* V2TaMoS8 (Imm2): DFT-LDA (remark: another spin order may be lower) net moment 1.40 μB per formula unit
* Na3HfNbSi3O12 (Cc): r2SCAN+rVV10 net moment 0.00 μB per formula unit